Simulation summary

We ran r²SCAN on HfRu2In (Fm-3m) and found that its volume of the conventional unit cell is 264.9 Å³ and its number of formula units Z is 4.